First-principles data

## Cu2CdSiSe4 (Pmn2_1, orthorhombic)
r²SCAN results
vibrational entropy S_vib at T = 50 K: 44.8 J/(mol K)
vibrational entropy S_vib at T = 100 K: 115.2 J/(mol K)
vibrational entropy S_vib at T = 200 K: 222.4 J/(mol K)
vibrational entropy S_vib at T = 298 K: 294.4 J/(mol K)
vibrational entropy S_vib at T = 600 K: 428.8 J/(mol K)
vibrational entropy S_vib at T = 1000 K: 529.6 J/(mol K)

## La2(SeO3)3 (Pnma)
r²SCAN results
vibrational entropy S_vib at T = 50 K: 32 J/(mol K)
vibrational entropy S_vib at T = 100 K: 105 J/(mol K)
vibrational entropy S_vib at T = 200 K: 234 J/(mol K)
vibrational entropy S_vib at T = 298 K: 335 J/(mol K)
vibrational entropy S_vib at T = 600 K: 545 J/(mol K)
vibrational entropy S_vib at T = 1000 K: 714 J/(mol K)

## CaTaSbO6 (P-31c, trigonal)
r²SCAN results
vibrational entropy S_vib at T = 50 K: 13.5 J/(mol K)
vibrational entropy S_vib at T = 100 K: 45.0 J/(mol K)
vibrational entropy S_vib at T = 200 K: 112.5 J/(mol K)
vibrational entropy S_vib at T = 298 K: 171.9 J/(mol K)
vibrational entropy S_vib at T = 600 K: 305.1 J/(mol K)
vibrational entropy S_vib at T = 1000 K: 413.1 J/(mol K)

## dirubidium monofluorophosphate (Rb2PO3F) (Pnma, orthorhombic)
r²SCAN results
vibrational entropy S_vib at T = 50 K: 36.4 J/(mol K)
vibrational entropy S_vib at T = 100 K: 88.9 J/(mol K)
vibrational entropy S_vib at T = 200 K: 159.6 J/(mol K)
vibrational entropy S_vib at T = 298 K: 210.0 J/(mol K)
vibrational entropy S_vib at T = 600 K: 312.2 J/(mol K)
vibrational entropy S_vib at T = 1000 K: 395.5 J/(mol K)

## La(CN2)F (P2_1/m, monoclinic)
r²SCAN results
vibrational entropy S_vib at T = 50 K: 7.5 J/(mol K)
vibrational entropy S_vib at T = 100 K: 28.0 J/(mol K)
vibrational entropy S_vib at T = 200 K: 70.5 J/(mol K)
vibrational entropy S_vib at T = 298 K: 103.5 J/(mol K)
vibrational entropy S_vib at T = 600 K: 173.0 J/(mol K)
vibrational entropy S_vib at T = 1000 K: 230.5 J/(mol K)

## Y2Be2SiO7 (P-421m)
r²SCAN results
vibrational entropy S_vib at T = 50 K: 6 J/(mol K)
vibrational entropy S_vib at T = 100 K: 31 J/(mol K)
vibrational entropy S_vib at T = 200 K: 100 J/(mol K)
vibrational entropy S_vib at T = 298 K: 167 J/(mol K)
vibrational entropy S_vib at T = 600 K: 329 J/(mol K)
vibrational entropy S_vib at T = 1000 K: 469 J/(mol K)

## AgHgAsS3 (Cc)
r²SCAN results
vibrational entropy S_vib at T = 50 K: 51.6 J/(mol K)
vibrational entropy S_vib at T = 100 K: 105.0 J/(mol K)
vibrational entropy S_vib at T = 200 K: 183.6 J/(mol K)
vibrational entropy S_vib at T = 298 K: 237.6 J/(mol K)
vibrational entropy S_vib at T = 600 K: 337.8 J/(mol K)
vibrational entropy S_vib at T = 1000 K: 413.4 J/(mol K)

## lanthanum dititanate (La2Ti2O7) (P2_1, monoclinic)
r²SCAN results
vibrational entropy S_vib at T = 50 K: 16 J/(mol K)
vibrational entropy S_vib at T = 100 K: 58 J/(mol K)
vibrational entropy S_vib at T = 200 K: 148 J/(mol K)
vibrational entropy S_vib at T = 298 K: 227 J/(mol K)
vibrational entropy S_vib at T = 600 K: 393 J/(mol K)
vibrational entropy S_vib at T = 1000 K: 527 J/(mol K)

## indium dichloride (InCl2) (Pnna, orthorhombic)
r2SCAN+rVV10 results
vibrational entropy S_vib at T = 50 K: 34.8 J/(mol K)
vibrational entropy S_vib at T = 100 K: 68.7 J/(mol K)
vibrational entropy S_vib at T = 200 K: 111.9 J/(mol K)
vibrational entropy S_vib at T = 298 K: 139.5 J/(mol K)
vibrational entropy S_vib at T = 600 K: 190.5 J/(mol K)
vibrational entropy S_vib at T = 1000 K: 228.3 J/(mol K)

## bastnaesite cerium(III) carbonate fluoride (Ce(CO3)F)
r2SCAN+U results
vibrational entropy S_vib at T = 50 K: 9.0 J/(mol K)
vibrational entropy S_vib at T = 100 K: 32.4 J/(mol K)
vibrational entropy S_vib at T = 200 K: 80.4 J/(mol K)
vibrational entropy S_vib at T = 298 K: 117.6 J/(mol K)
vibrational entropy S_vib at T = 600 K: 198.0 J/(mol K)
vibrational entropy S_vib at T = 1000 K: 266.4 J/(mol K)

## Ca2MgRuO6 (P2_1/c, monoclinic)
r²SCAN results
vibrational entropy S_vib at T = 50 K: 7 J/(mol K)
vibrational entropy S_vib at T = 100 K: 38 J/(mol K)
vibrational entropy S_vib at T = 200 K: 116 J/(mol K)
vibrational entropy S_vib at T = 298 K: 186 J/(mol K)
vibrational entropy S_vib at T = 600 K: 338 J/(mol K)
vibrational entropy S_vib at T = 1000 K: 460 J/(mol K)

## CuNiF4 (P2_1/c, monoclinic)
r2SCAN+U results
vibrational entropy S_vib at T = 50 K: 7.8 J/(mol K)
vibrational entropy S_vib at T = 100 K: 34.2 J/(mol K)
vibrational entropy S_vib at T = 200 K: 91.8 J/(mol K)
vibrational entropy S_vib at T = 298 K: 138.6 J/(mol K)
vibrational entropy S_vib at T = 600 K: 234.0 J/(mol K)
vibrational entropy S_vib at T = 1000 K: 308.4 J/(mol K)

## BaCuV2O7 (Pnma, orthorhombic)
r²SCAN results
vibrational entropy S_vib at T = 50 K: 20 J/(mol K)
vibrational entropy S_vib at T = 100 K: 69 J/(mol K)
vibrational entropy S_vib at T = 200 K: 164 J/(mol K)
vibrational entropy S_vib at T = 298 K: 240 J/(mol K)
vibrational entropy S_vib at T = 600 K: 400 J/(mol K)
vibrational entropy S_vib at T = 1000 K: 532 J/(mol K)

## lead diiodate (Pb(IO3)2) (Pbcn, orthorhombic)
r2SCAN+rVV10 results
vibrational entropy S_vib at T = 50 K: 30.6 J/(mol K)
vibrational entropy S_vib at T = 100 K: 81.9 J/(mol K)
vibrational entropy S_vib at T = 200 K: 168.3 J/(mol K)
vibrational entropy S_vib at T = 298 K: 234.9 J/(mol K)
vibrational entropy S_vib at T = 600 K: 371.7 J/(mol K)
vibrational entropy S_vib at T = 1000 K: 481.5 J/(mol K)
measured: Pb(IO3)2 (phase not stated): standard entropy 323 J/(mol K)

## montebrasite (LiAl(PO4)(OH))
r²SCAN results
vibrational entropy S_vib at T = 50 K: 1.8 J/(mol K)
vibrational entropy S_vib at T = 100 K: 15.3 J/(mol K)
vibrational entropy S_vib at T = 200 K: 58.5 J/(mol K)
vibrational entropy S_vib at T = 298 K: 102.6 J/(mol K)
vibrational entropy S_vib at T = 600 K: 214.2 J/(mol K)
vibrational entropy S_vib at T = 1000 K: 314.1 J/(mol K)

## 1T-platinum disulphide (PtS2) (P-3m1, trigonal)
r2SCAN+rVV10 results
vibrational entropy S_vib at T = 50 K: 6.9 J/(mol K)
vibrational entropy S_vib at T = 100 K: 20.7 J/(mol K)
vibrational entropy S_vib at T = 200 K: 50.7 J/(mol K)
vibrational entropy S_vib at T = 298 K: 75.0 J/(mol K)
vibrational entropy S_vib at T = 600 K: 123.6 J/(mol K)
vibrational entropy S_vib at T = 1000 K: 161.1 J/(mol K)
measured: standard entropy 74.73 J/(mol K) (298 K)

## Cr3MoSe8 (Pm, monoclinic)
r2SCAN+rVV10 results
vibrational entropy S_vib at T = 50 K: 31 J/(mol K)
vibrational entropy S_vib at T = 100 K: 113 J/(mol K)
vibrational entropy S_vib at T = 200 K: 262 J/(mol K)
vibrational entropy S_vib at T = 298 K: 367 J/(mol K)
vibrational entropy S_vib at T = 600 K: 568 J/(mol K)
vibrational entropy S_vib at T = 1000 K: 719 J/(mol K)

## Li5ReO6 (C2/m, monoclinic)
r²SCAN results
vibrational entropy S_vib at T = 50 K: 7 J/(mol K)
vibrational entropy S_vib at T = 100 K: 31 J/(mol K)
vibrational entropy S_vib at T = 200 K: 109 J/(mol K)
vibrational entropy S_vib at T = 298 K: 187 J/(mol K)
vibrational entropy S_vib at T = 600 K: 362 J/(mol K)
vibrational entropy S_vib at T = 1000 K: 508 J/(mol K)

## K6CdO4 (P6_3mc, hexagonal)
r²SCAN results
vibrational entropy S_vib at T = 50 K: 37 J/(mol K)
vibrational entropy S_vib at T = 100 K: 122 J/(mol K)
vibrational entropy S_vib at T = 200 K: 263 J/(mol K)
vibrational entropy S_vib at T = 298 K: 361 J/(mol K)
vibrational entropy S_vib at T = 600 K: 544 J/(mol K)
vibrational entropy S_vib at T = 1000 K: 683 J/(mol K)

## La2ZnMnO6 (P21/c)
r2SCAN+U results
vibrational entropy S_vib at T = 50 K: 15 J/(mol K)
vibrational entropy S_vib at T = 100 K: 56 J/(mol K)
vibrational entropy S_vib at T = 200 K: 143 J/(mol K)
vibrational entropy S_vib at T = 298 K: 217 J/(mol K)
vibrational entropy S_vib at T = 600 K: 371 J/(mol K)
vibrational entropy S_vib at T = 1000 K: 494 J/(mol K)

## AgBi2O4 (P4/ncc, tetragonal)
r²SCAN results
vibrational entropy S_vib at T = 50 K: 28.7 J/(mol K)
vibrational entropy S_vib at T = 100 K: 70.7 J/(mol K)
vibrational entropy S_vib at T = 200 K: 142.1 J/(mol K)
vibrational entropy S_vib at T = 298 K: 197.4 J/(mol K)
vibrational entropy S_vib at T = 600 K: 308.7 J/(mol K)
vibrational entropy S_vib at T = 1000 K: 395.5 J/(mol K)

## SrAg2TiF8 (P2/m)
r²SCAN results
vibrational entropy S_vib at T = 50 K: 54 J/(mol K)
vibrational entropy S_vib at T = 100 K: 137 J/(mol K)
vibrational entropy S_vib at T = 200 K: 272 J/(mol K)
vibrational entropy S_vib at T = 298 K: 371 J/(mol K)
vibrational entropy S_vib at T = 600 K: 565 J/(mol K)
vibrational entropy S_vib at T = 1000 K: 715 J/(mol K)

## pyrite-type zinc disulfide (ZnS2)
r²SCAN results
vibrational entropy S_vib at T = 50 K: 7.8 J/(mol K)
vibrational entropy S_vib at T = 100 K: 27.3 J/(mol K)
vibrational entropy S_vib at T = 200 K: 62.7 J/(mol K)
vibrational entropy S_vib at T = 298 K: 88.2 J/(mol K)
vibrational entropy S_vib at T = 600 K: 137.7 J/(mol K)
vibrational entropy S_vib at T = 1000 K: 175.2 J/(mol K)

## LaAgOTe (P4/nmm, tetragonal)
r²SCAN results
vibrational entropy S_vib at T = 50 K: 26.4 J/(mol K)
vibrational entropy S_vib at T = 100 K: 64.8 J/(mol K)
vibrational entropy S_vib at T = 200 K: 118.8 J/(mol K)
vibrational entropy S_vib at T = 298 K: 154.8 J/(mol K)
vibrational entropy S_vib at T = 600 K: 222.0 J/(mol K)
vibrational entropy S_vib at T = 1000 K: 272.4 J/(mol K)

## SrScAsH2 (Cmcm, orthorhombic)
r²SCAN results
vibrational entropy S_vib at T = 50 K: 9.0 J/(mol K)
vibrational entropy S_vib at T = 100 K: 34.0 J/(mol K)
vibrational entropy S_vib at T = 200 K: 76.0 J/(mol K)
vibrational entropy S_vib at T = 298 K: 106.5 J/(mol K)
vibrational entropy S_vib at T = 600 K: 174.5 J/(mol K)
vibrational entropy S_vib at T = 1000 K: 232.5 J/(mol K)

## KNaS2O7 (P-1, triclinic)
r²SCAN results
vibrational entropy S_vib at T = 50 K: 29 J/(mol K)
vibrational entropy S_vib at T = 100 K: 80 J/(mol K)
vibrational entropy S_vib at T = 200 K: 167 J/(mol K)
vibrational entropy S_vib at T = 298 K: 234 J/(mol K)
vibrational entropy S_vib at T = 600 K: 383 J/(mol K)
vibrational entropy S_vib at T = 1000 K: 509 J/(mol K)

## SrGeSe2 (Pmc2_1, orthorhombic)
r2SCAN+rVV10 results
vibrational entropy S_vib at T = 50 K: 22.4 J/(mol K)
vibrational entropy S_vib at T = 100 K: 63.2 J/(mol K)
vibrational entropy S_vib at T = 200 K: 122.0 J/(mol K)
vibrational entropy S_vib at T = 298 K: 160.0 J/(mol K)
vibrational entropy S_vib at T = 600 K: 228.4 J/(mol K)
vibrational entropy S_vib at T = 1000 K: 278.8 J/(mol K)

## Ba3MnSb2O9 (P-3m1, trigonal)
r2SCAN+U results
vibrational entropy S_vib at T = 50 K: 26 J/(mol K)
vibrational entropy S_vib at T = 100 K: 100 J/(mol K)
vibrational entropy S_vib at T = 200 K: 246 J/(mol K)
vibrational entropy S_vib at T = 298 K: 362 J/(mol K)
vibrational entropy S_vib at T = 600 K: 596 J/(mol K)
vibrational entropy S_vib at T = 1000 K: 780 J/(mol K)

## Ca2SnS4 (Cmmm, orthorhombic)
r2SCAN+rVV10 results
vibrational entropy S_vib at T = 50 K: 16.1 J/(mol K)
vibrational entropy S_vib at T = 100 K: 58.1 J/(mol K)
vibrational entropy S_vib at T = 200 K: 141.4 J/(mol K)
vibrational entropy S_vib at T = 298 K: 202.3 J/(mol K)
vibrational entropy S_vib at T = 600 K: 318.5 J/(mol K)
vibrational entropy S_vib at T = 1000 K: 406.7 J/(mol K)

## tetragonal europium(III) vanadate (EuVO4) (I4_1/amd, tetragonal)
r²SCAN results
vibrational entropy S_vib at T = 50 K: 9.0 J/(mol K)
vibrational entropy S_vib at T = 100 K: 34.2 J/(mol K)
vibrational entropy S_vib at T = 200 K: 85.2 J/(mol K)
vibrational entropy S_vib at T = 298 K: 126.6 J/(mol K)
vibrational entropy S_vib at T = 600 K: 214.8 J/(mol K)
vibrational entropy S_vib at T = 1000 K: 286.8 J/(mol K)

## Ca3Fe2N4 (Imm2)
r²SCAN results
vibrational entropy S_vib at T = 50 K: 13.5 J/(mol K)
vibrational entropy S_vib at T = 100 K: 52.2 J/(mol K)
vibrational entropy S_vib at T = 200 K: 133.2 J/(mol K)
vibrational entropy S_vib at T = 298 K: 198.0 J/(mol K)
vibrational entropy S_vib at T = 600 K: 334.8 J/(mol K)
vibrational entropy S_vib at T = 1000 K: 444.6 J/(mol K)

## BaSbF5 (Pbcm)
r²SCAN results
vibrational entropy S_vib at T = 50 K: 28.7 J/(mol K)
vibrational entropy S_vib at T = 100 K: 77.0 J/(mol K)
vibrational entropy S_vib at T = 200 K: 157.5 J/(mol K)
vibrational entropy S_vib at T = 298 K: 216.3 J/(mol K)
vibrational entropy S_vib at T = 600 K: 330.4 J/(mol K)
vibrational entropy S_vib at T = 1000 K: 417.9 J/(mol K)